First-principles data

With r²SCAN, we obtain for Al2Ge4La3 (C2/m, No. 12) an Im ε_inter at ħω = 0.5 eV of 75, an Im ε_inter at ħω = 0.75 eV of 54, an Im ε_inter at ħω = 1 eV of 41, an Im ε_inter at ħω = 1.25 eV of 31, an Im ε_inter at ħω = 1.5 eV of 27 and an Im ε_inter at ħω = 2 eV of 13.
Calculations on Sr vacancy in Sr2Zr7O16 (R-3) (in the growth that favours it most) with r2SCAN with HSE06 band edges (remark: further charges may be stable) yield a defect formation enthalpy with the Fermi energy at midgap of 0.60 eV.
Calculations on the (2 2 1) surface plane of AgAl2Sc (P4/mmm, No. 123) with r²SCAN yield a γ_surf of 1.33 J/m^2.
With HSE06, we obtain for a vacancy of Si next to interstitial H in Si2N2O (Cmc21) (remark: v_Si(-3) may not be converged; v_Si can rearrange into a lower defect) a binding energy of the complex for (V_Si-H_i)^2- from V_Si^3- + H_i^+ (> 0 is attractive) of 4.24 eV.
Calculations on O33Ta12W (C2, No. 5) with r²SCAN yield an enthalpy of formation of -3.03 eV per atom.
Calculations on Mg3O11Ta6 (P-3m1, No. 164) with HSE06 with spin–orbit coupling yield an intrinsic Seebeck coefficient at 600 K of -215 uV/K and an intrinsic Seebeck coefficient at 900 K of -197 uV/K.
Calculations on Ag5S6Te (C2/m, No. 12) with r²SCAN yield an Im ε_inter at ħω = 0.5 eV of 70, an Im ε_inter at ħω = 0.75 eV of 29, an Im ε_inter at ħω = 1 eV of 16, an Im ε_inter at ħω = 1.25 eV of 8.6, an Im ε_inter at ħω = 1.5 eV of 5.9 and an Im ε_inter at ħω = 2 eV of 11.
Calculations on K2Ni2(SO4)3 (P213) with r2SCAN+U yield a per-axis rms displacement of K atoms from equilibrium at 298 K of 0.143 Å, a per-axis rms displacement of Ni atoms from equilibrium at 298 K of 0.086 Å, a per-axis rms displacement of S atoms from equilibrium at 298 K of 0.078 Å and a per-axis rms displacement of O atoms from equilibrium at 298 K of 0.134 Å.
With r2SCAN+rVV10, we obtain for Br5Na2Tl (Cmcm, No. 63) a conduction-band effective mass of 0.42 m_e.
Calculations on Ag2F8Si (C2/m, No. 12) with HSE06 yield a computed minimum vertical gap between the valence and conduction bands of 2.70 eV.
With r²SCAN, we obtain for a random alloy of AgAl0.233Sc0.767O2 (R-3m, No. 166) an enthalpy of formation of -2.40 eV per atom.
With r2SCAN+U, we obtain for CoO5RuSr (P2_1/c, No. 14) a V/N of 12.5 Å³ per atom.
Calculations on a random alloy of GaSe0.75S0.25 (P63/mmc) with HSE06 yield a computed energy band gap of 2.06 eV.
With HSE06 with spin–orbit coupling, we obtain for electrons in Ba2Ta2O7 (Cmcm) a Seebeck coefficient α for a doping density of 1e+18/cm³ at 300 K of -554 uV/K, a Seebeck coefficient α for a doping density of 1e+19/cm³ at 300 K of -357 uV/K, a Seebeck coefficient α for a doping density of 1e+20/cm³ at 300 K of -173 uV/K and a Seebeck coefficient α for a doping density of 1e+21/cm³ at 300 K of -66 uV/K.
With r2SCAN+D3(BJ), we obtain for Al2C6Cl10N2S4 (P-1, No. 2) (external pressure of 3 GPa) a computed energy band gap of 1.00 eV.
Calculations on BeTe2Zn (R3m, No. 160) with r2SCAN+rVV10 and r2SCAN yield a band center of the strongest IR absorption of 397 cm-1, an intensity of the strongest IR band of 618 km/mol, a sum of infrared (IR) band intensities of 1115 km/mol and a highest infrared-active longitudinal optical mode frequency of 483 cm-1.
With PBEsol, we obtain for MgMnPt2 (Pmmm) a V/N of 14.7 Å³ per atom.
With r2SCAN with spin–orbit coupling, we obtain for Co4Ni2Pd3 (C2/m, No. 12) an orbital moment μ_L of Ni for b-axis magnetisation of 0.055 μB.
Calculations on GaGeMn (P4/nmm, No. 129) with r²SCAN yield a relative change in magnetic moment per unit volumetric strain, (dM/M)/(dV/V) of 0.84 and an incompressibility K of 74.5 GPa.
With r2SCAN+U, we obtain for HKMn2O9P2 (P2_1/m, No. 11) a total magnetic moment per atom of 0.53 μ_B/atom.
Calculations on AuF6GaNa2 (C2/m, No. 12) (-1% (100) biaxial strain) with PBEsol (remark: doubtful) yield a hole effective mass (harmonic mean over directions) of 4.643 m_e.
With r²SCAN, we obtain for SrPdF4 (Fddd) a hole effective mass along the c axis of 6.6 m_e, a hole effective mass along a of 13 m_e and a m*_h,b of 15 m_e.
Calculations on Ti2WZn (Fm-3m, No. 225) with r²SCAN yield an Im ε_inter at ħω = 3 eV of 18 and an Im ε_inter at ħω = 5 eV of 9.7.
Calculations on cubic zirconia (111) deposited on lead sulfide (100) with r2SCAN+rVV10 yield an interfacial work of separation of 0.515 J/m^2, a minimum interfacial distance of 2.61 Å and an interface dipole (ID) of 0.708 eV.
Calculations on HoRb3Sc2Te6 (C2/m, No. 12) with r2SCAN+rVV10 yield a hole effective mass along a of 0.34 m_e, a m*_h,b of 0.34 m_e and a hole effective mass perpendicular to the ab plane of 2.9 m_e.
Calculations on perovskite F3MnRb (Pm-3m, No. 221) with HSEsol yield a computed energy band gap of 5.31 eV.
Calculations on HfO4Sn (Cmmm, No. 65) ((100) biaxial strain, ε_∥ = -2.25%, ε_⊥ = 0) with r²SCAN (remark: doubtful: two programs disagree under PBEsol) yield a largest O–ligand distance in the first coordination shell of 2.053 Å.
With HSE06, we obtain for Ti migration by the interstitial mechanism in GeO2 (P3121) (α-quartz, charge +4) an E_mig along [0 0 1] of 1.18 eV.
Calculations on La4RhSi3 (Pmm2, No. 25) with r²SCAN yield a V/N of 25.5 Å³ per atom.
With r2SCAN+rVV10, we obtain for AuGdSe3Sr (Cmcm, No. 63) an absolute value of the nuclear quadrupole coupling constant of gadolinium of 152 MHz and a position of the highest-frequency peak in the gadolinium NQR spectrum of 78.1 MHz.
With r2SCAN with spin–orbit coupling, we obtain for HfMnZn4 (F-43m) a μ_orb of Mn (spins ∥ [110]) of -0.014 μB.
Calculations on C49 Si2Zr with r²SCAN yield a reflectance at 450 nm of 52 %, a reflectance at 550 nm of 53 %, a reflectance at 633 nm of 53 % and a reflectance at 650 nm of 53 %.